Calculated properties

| crystal | space group | method | remark | result |
|---|---|---|---|---|
| Na2Ca(O2)2 | I-42d | r2SCAN | - | self-trapped hole (STH) binding energy 1.19 eV; self-trapped hole level depth 2.60 eV |
| hexagonal Li₃As | P6₃/mmc | r2SCAN | no self-trapped carrier was found | self-trapped hole (STH) binding energy 0.00 eV |